DFT results

HSE06+D3(BJ) run on Nb2SSeTe2 (P3m1), P3m1 ordering, 31% unlike pairs (remark: doubtful: it includes the strain energy of another functional's geometry) finished: energy per atom referenced to the P3m1-ordered phase with 8% unlike pairs = -0.434 meV/atom